Simulation summary

LaNiIrO6 (P312); PBEsol+DMFT at 600 K, paramagnetic; mass enhancement by DMFT 1.08; electronic heat capacity coefficient γ by DMFT, per formula unit 37.1 mJ/(mol K²); instantaneous local moment by DMFT 1.25 μB; lasting local moment by DMFT 0.30 μB; paramagnet's gap by DMFT 0.0 eV
InNb2O6 (C2/m); r2SCAN+DMFT at 600 K, paramagnetic; mass enhancement by DMFT 1.04; electronic heat capacity coefficient γ by DMFT, per formula unit 9.1 mJ/(mol K²); instantaneous local moment by DMFT 1.36 μB; lasting local moment by DMFT 0.09 μB; paramagnet's gap by DMFT 0.0 eV
Ru3IrO8 (Immm); r2SCAN+DMFT at 600 K, paramagnetic; mass enhancement by DMFT 1.31; electronic heat capacity coefficient γ by DMFT, per formula unit 15.9 mJ/(mol K²); instantaneous local moment by DMFT 1.506 μB; lasting local moment by DMFT 0.27 μB; paramagnet's gap by DMFT 0.0 eV